{"compound": "tetragonal Ca2CdZnZr2Ti2O12", "space_group": "No. 77", "method": "MS2", "magnetic moment [μB/formula unit]": 0.00}
{"compound": "tetragonal NaMnSb2", "space_group": "No. 129", "method": "EV93", "magnetic moment [μB/formula unit]": 0.00}
{"compound": "orthorhombic Ti3VO8", "space_group": "No. 71", "method": "DFT (PBE)", "remark": "another spin order may be lower", "magnetic moment [μB/formula unit]": 1.00}
{"compound": "orthorhombic HfSbN", "space_group": "No. 63", "method": "DFT (r2SCAN)", "magnetic moment [μB/formula unit]": 0.00}
{"compound": "tetragonal Ba2Fe2OS2F2", "space_group": "No. 139", "method": "RPBE", "remark": "other calculations of this phase find no net moment", "magnetic moment [μB/formula unit]": 7.89}
{"compound": "GaAl3O6", "space_group": "R-3", "method": "DFT (r2SCAN)", "magnetic moment [μB/formula unit]": 0.00}
{"compound": "orthorhombic MgZnTeSe", "space_group": "No. 24", "method": "r²SCAN+rVV10", "magnetic moment [μB/formula unit]": 0.00}
{"compound": "cubic ScFeOs2", "space_group": "No. 225", "method": "DFT (r2SCAN)", "magnetic moment [μB/formula unit]": 0.00}
{"compound": "monoclinic TlHS", "space_group": "No. 4", "method": "HSE06+D3", "magnetic moment [μB/formula unit]": 0.00}
{"compound": "tetragonal CaMgCd2Te4", "space_group": "No. 82", "method": "DFT (r2SCAN)", "magnetic moment [μB/formula unit]": 0.00}
{"compound": "ScMnNi4", "space_group": "F-43m", "method": "DFT (r2SCAN)", "magnetic moment [μB/formula unit]": 5.60}
{"compound": "tetragonal VRu2Rh8Ir", "space_group": "No. 123", "method": "DFT (r2SCAN)", "magnetic moment [μB/formula unit]": 0.00}
{"compound": "rhombohedral lead fluorobromide", "space_group": "No. 166", "method": "r²SCAN+rVV10", "magnetic moment [μB/formula unit]": 0.00}
{"compound": "monoclinic Rb3ScBr4Cl2", "space_group": "No. 15", "method": "DFT (PBE)", "magnetic moment [μB/formula unit]": 0.00}
{"compound": "rhombohedral Cs2PbBi2Te5", "space_group": "No. 166", "method": "r²SCAN+rVV10", "magnetic moment [μB/formula unit]": 0.00}
{"compound": "monoclinic HfVS2Se2", "space_group": "No. 12", "method": "vdW-DF-cx", "remark": "another spin order may be lower", "magnetic moment [μB/formula unit]": 1.03}
{"compound": "hexagonal ThV2O7", "space_group": "No. 194", "method": "DFT (r2SCAN)", "magnetic moment [μB/formula unit]": 0.00}
{"compound": "orthorhombic Y2BiO2", "space_group": "No. 64", "method": "r²SCAN+rVV10", "magnetic moment [μB/formula unit]": 0.00}
{"compound": "tetragonal Hf4Zr2Ni3", "space_group": "No. 140", "method": "DFT (PBE)", "magnetic moment [μB/formula unit]": 0.00}
{"compound": "olivine lithium manganese phosphate", "method": "DFT (r2SCAN)", "remark": "not the ground state", "magnetic moment [μB/formula unit]": 5.00}
{"compound": "monoclinic Na21CdZr12O35(NO2)", "space_group": "No. 6", "method": "hybrid DFT (HSE06)", "magnetic moment [μB/formula unit]": 0.00}
{"compound": "AgMg8Cd7Te16", "space_group": "P-4", "method": "DFT (r2SCAN)", "magnetic moment [μB/formula unit]": 0.00}
{"compound": "InGa3S6", "space_group": "P1", "method": "r²SCAN+rVV10", "magnetic moment [μB/formula unit]": 0.00}
{"compound": "orthorhombic Mn2C", "space_group": "No. 58", "method": "MS-PBEl", "magnetic moment [μB/formula unit]": 4.96}